Formula  Space group  Functional  Result
LaIr2Ga3  Cmcm  r²SCAN  unit cell volume (24 atoms) 438.7 Å³
K2PtSe2  No. 12  HSE06  conventional cell volume (Z = 2) 274.3 Å³
SrTi3O6  P4/mmm  MACE-MPA-0 (machine-learned potential)  unit cell volume (10 atoms) 119.2 Å³
Hf2SnN MAX phase  -  r²SCAN  volume of the conventional unit cell (Z = 2) 132.9 Å³; volume per atom 16.61 Å³
TaIr2Cu  No. 123  SevenNet-l3i5 (machine-learned potential)  cell volume (4 atoms) 59.09 Å³
antifluorite Na2S  No. 225  PET-MAD (a learned potential that was trained on r2SCAN), at its own relaxed structure and not DFT's  cell volume V (12 atoms) 276.0 Å³
Ti2AlN  No. 194  vdW-DF3-opt2  cell volume V (8 atoms) 104.1 Å³
GeScSbS4  No. 119  MACE-MPA-0 (machine-learned potential)  unit-cell volume 312.3 Å³; number of atoms in the cell 14
SrAl2PbO6  No. 121  PBEsol  cell volume (Z = 2) 212.5 Å³
cubic Ca2Si  -  PBE  volume of the unit cell (12 atoms) 368.6 Å³
IrGe  No. 186  r²SCAN  unit cell volume 82.74 Å³; number of atoms in the cell 4; volume per atom 20.69 Å³
Pt2Ag4Au5  C2/m  r²SCAN  cell volume V (Z = 2) 372.0 Å³
CdHgSSe  Pmm2  PBEsol  volume of the conventional unit cell 214.9 Å³; number of atoms in the cell 8; volume per atom 26.87 Å³
ZrSiSe  No. 139  r2SCAN+rVV10  unit cell volume (Z = 8) 444.0 Å³; volume per atom 18.50 Å³
LiAgBi2O6  No. 155  PBEsol  unit-cell volume (hexagonal axes) 389.2 Å³; number of atoms in the cell 30; volume per atom 12.97 Å³
Fe2NiAl3  No. 123  PBEsol  conventional cell volume (Z = 1) 69.28 Å³; volume per atom 11.55 Å³
Y6MgZn5  No. 71  r²SCAN  cell volume 559.9 Å³; number of atoms in the cell 24
Sr3CaSn2O8  No. 6  MACE-MPA-0 (machine-learned potential)  unit cell volume 208.3 Å³; number of atoms in the cell 14
Na4YbSi2Te6  C2  r2SCAN+rVV10  cell volume (26 atoms) 775.3 Å³
NbRu2Mg  No. 225  PET-OMat-S (machine-learned potential)  unit cell volume 247.2 Å³; number of formula units Z 4
EuLaZn5Sn  No. 63  PBE+U  unit-cell volume 716.5 Å³; number of formula units Z 4
Si3Ge2Sn  No. 119  r²SCAN  unit cell volume (12 atoms) 276.9 Å³; volume per atom 23.08 Å³
K3SrNp2O9  No. 164  r²SCAN  unit cell volume 246.3 Å³; number of formula units Z 1; volume per atom 16.42 Å³
Cu3SbS4  No. 217  PET-MAD-S 1.6 (machine-learned potential)  unit cell volume (16 atoms) 281.4 Å³